{"compound": "monoclinic Ca3Ga2N4", "space_group": "C2/c, no. 15", "system": "oxygen substituting for nitrogen, 8f site, fractional coordinates 0.16, 0.08, 0.57", "method": "r2SCAN with HSE06 band edges", "unpaired-spin count for q = +1": 0.00, "unpaired-spin count for q = 0": 1}
{"compound": "BaCa2MgSi2O8", "space_group": "P-3", "system": "Li on Ca's site", "method": "r2SCAN with HSE06 band edges", "remark": "further charges may be stable", "unpaired-spin count for q = 0": 1, "unpaired-spin count for q = -1": 0.00}
{"compound": "cubic Ba2GaNbO6", "space_group": "Fm-3m, no. 225", "system": "niobium on the gallium site", "method": "r2SCAN with HSE06 band edges", "remark": "further charges may be stable", "unpaired-spin count for q = +2": 0.00, "unpaired-spin count for q = +1": 1, "unpaired-spin count for q = 0": 2, "unpaired-spin count for q = -1": 3}
{"compound": "hexagonal Tb3WO6(BO3)", "space_group": "P63, no. 173", "system": "beryllium substituting for boron", "method": "r2SCAN with HSE06 band edges", "unpaired-spin count for q = +1": 0.00, "unpaired-spin count for q = 0": 1, "unpaired-spin count for q = -1": 0.00}
{"compound": "La4Al2O9", "space_group": "P21/c", "system": "F on O's site, site 4e at 0.43 0 0.11", "method": "r2SCAN with HSE06 band edges", "remark": "further charges may be stable", "unpaired-spin count for q = +1": 0.00, "unpaired-spin count for q = 0": 1}
{"compound": "orthorhombic YB3O6 (yttrium metaborate)", "space_group": "Ibam, no. 72", "system": "boron vacancy defect, at (0.5, 0, 0.25) on the 4b Wyckoff position", "method": "r2SCAN with HSE06 band edges", "remark": "further charges may be stable", "unpaired-spin count for q = +2": 1, "unpaired-spin count for q = +1": 0.00, "unpaired-spin count for q = 0": 1, "unpaired-spin count for q = -2": 1, "unpaired-spin count for q = -3": 0.00}
{"compound": "CuAlSeS", "space_group": "I212121", "system": "Al on Cu's site", "method": "r2SCAN with HSE06 band edges", "remark": "further charges may be stable", "unpaired-spin count for q = +2": 0.00, "unpaired-spin count for q = 0": 0.00, "unpaired-spin count for q = -1": 1}
{"compound": "chalcopyrite-type zinc germanium diphosphide", "system": "zinc on the germanium site", "method": "r2SCAN with HSE06 band edges", "unpaired-spin count for q = 0": 0.00, "unpaired-spin count for q = -1": 1, "unpaired-spin count for q = -2": 0.00}
{"compound": "rhombohedral Zn3In2Se6", "space_group": "R3, no. 146", "system": "selenium on the indium site, 3a position with (x, y, z) = (0, 0, 0.16)", "method": "r2SCAN+rVV10 with HSE06 band edges", "unpaired-spin count for q = +1": 0.00, "unpaired-spin count for q = 0": 1, "unpaired-spin count for q = -1": 0.00}
{"compound": "monoclinic Cu2ZnSiSe2S2", "space_group": "C2, no. 5", "system": "selenium vacancy defect", "method": "r2SCAN with HSE06 band edges", "unpaired-spin count for q = +2": 0.00, "unpaired-spin count for q = 0": 0.00, "unpaired-spin count for q = -1": 1, "unpaired-spin count for q = -2": 0.00}
{"compound": "SrSc2F8", "space_group": "C2/m", "system": "Hf on Sc's site", "method": "r2SCAN with HSE06 band edges", "remark": "further charges may be stable", "unpaired-spin count for q = +1": 0.00, "unpaired-spin count for q = 0": 1}
{"compound": "Ba3MgSb2O9", "space_group": "P63/mmc", "system": "Mg vacancy", "method": "r2SCAN with HSE06 band edges", "unpaired-spin count for q = -1": 1, "unpaired-spin count for q = -2": 0.00}